Within DFT (PBEsol), ScZrP2 (R-3m) is found to have an electron-phonon resistivity at 300 K of 18 μΩ cm.